Calculated properties

Mg2SiO4 (Fddd) by r2SCAN + SOC → valence spin splitting 0.00 meV, valence spin splitting coefficient α 0.00 eV Å, conduction spin splitting 0.00 meV, conduction spin splitting coefficient α 0.00 eV Å
Ba2CdF6 (Immm) by r2SCAN + SOC → valence spin splitting 0.00 meV, valence spin splitting coefficient α 0.00 eV Å, conduction spin splitting 0.00 meV, conduction spin splitting coefficient α 0.00 eV Å
trigonal Ca₂SrRb₃Cl₉ (P-3m1, trigonal) by r2SCAN + SOC → valence spin splitting 0.00 meV, valence spin splitting coefficient α 0.00 eV Å, conduction spin splitting 0.00 meV, conduction spin splitting coefficient α 0.00 eV Å
triclinic Rb₂GeO₂S (P-1, triclinic) by r2SCAN + SOC → valence spin splitting 0.00 meV, valence spin splitting coefficient α 0.00 eV Å, conduction spin splitting 0.00 meV, conduction spin splitting coefficient α 0.00 eV Å